DFT results

* C17H10N2O4 in P-1: HSE06 calculated band gap E_g 3.87 eV
* TmBi2O4Cl in P4/mmm, at 600 kelvin: r2SCAN a-axis lattice thermal conductivity 4.3 W/m·K, b-axis lattice thermal conductivity 4.3 W/m·K, phonon thermal conductivity parallel to c 0.66 W/m·K
* Sc2Co3Ga5 in Ibam: r2SCAN Sc-3d N(E_F) per eV per Sc atom 0.38, Co-3d N(E_F) per eV per Co atom 0.52, Ga-4s N(E_F) per eV per Ga atom 0.016, Ga-4p N(E_F) per eV per Ga atom 0.18
* (11-20) MgHg3SeTe3 surface in R3m, film thickness 11.3 Å: r2SCAN VBM depth below vacuum 5.37 eV
* Rb4At3Br in Cmmm: r2SCAN shifted to the HSE06 gap with spin–orbit coupling long-wavelength limit of the optical refractive index n_∞ 1.74, high-frequency relative permittivity 3.04, n at 589 nm 1.80, static electronic birefringence 0.002, birefringence value (Δn) at λ = 589 nm 0.003, Abbe number (ν_d) 16
* TaMo4 in I4/m, +3.6% biaxial strain in (001), no Poisson relaxation: HSE06 frequency of the lowest Γ-point optical mode (negative values denote imaginary frequencies) 139.4 cm^-1
* Fm-3m LaSe(100) on I41md NbP(001): r2SCAN+rVV10 shortest interatomic distance across the interface 2.55 angstrom
* MoTe2 on HfSe2: HSE06 with r2SCAN's spin-orbit shift calculated band gap of HfSe2 1.13 eV, calculated band gap of MoTe2 1.37 eV
* Sc6C2Bi3 in I4/mmm: r2SCAN electric field gradient V_zz at C -0.21 ×10²¹ V/m², η of the EFG at C 0.00
* BaPdPtO6 in P312: r2SCAN (remark: may be too low, without LO-TO splitting) maximum phonon frequency 657 cm^-1
* Ca2Hf3O8 in C2/m, +0.75% shear, axes [100] and [010]: PBEsol E_strained − E_unstrained 0.082 meV/atom, shearing stress 0.253 GPa
* Sb3SCl7 in Cm: r2SCAN+rVV10 mean Bader basin volume V_Bader of Sb 22.0 Å^3, mean Bader basin volume V_Bader of S 27.8 Å^3, mean Bader basin volume V_Bader of Cl 32.5 Å^3
* Hf2PtNiGe2 in R3m, using the Ti2PtNiGe2 cell parameters: MACE-MPA-0 (machine-learned potential) frequency of the lowest Γ-point optical mode (negative values denote imaginary frequencies) 86.04 cm^-1
* Bi2OSe2 in Cmc21: LDA hole conductivity effective mass (directional harmonic mean) 0.587 mₑ
* sodium chloride (100) [Fm-3m]/gallium antimonide (100) [F-43m] interface: r2SCAN+rVV10 with HSE06 band edges valence-band edge of NaCl above that of GaSb -3.81 eV, conduction-band edge of NaCl above that of GaSb 2.26 eV
* C10H11F4N3O6 in C2: r2SCAN+rVV10 electron occupation of the 2p subshell per nitrogen atom 3.8, VBM-referenced center of mass of the occupied N 2p partial DOS -6.44 eV, electron occupation of the 2p subshell per fluorine atom 5.3, VBM-referenced center of mass of the occupied F 2p partial DOS -5.43 eV